{"compound": "CaAg2ZrF8", "space_group": "#82", "method": "DFT-r2SCAN", "calculated minimum direct energy gap [eV]": 2.85}
{"compound": "Ti2CoGe2", "space_group": "C2/m", "method": "DFT-r2SCAN", "elastic constant C44 [GPa]": 76.0, "elastic constant C55 [GPa]": 79.2, "elastic constant C66 [GPa]": 74.4, "elastic constant C15 [GPa]": -1.5, "elastic constant C25 [GPa]": 11.9, "elastic constant C35 [GPa]": 11.9}
{"compound": "Sr2RhGa7", "space_group": "#115", "method": "DFT-r2SCAN", "ρ [g/cc]": 6.29}
{"compound": "Mg3Rh2CuIn3", "space_group": "#189", "method": "DFT-r2SCAN", "Re εr at 633 nm wavelength": -12, "imaginary part of the relative permittivity at 633 nm": 14}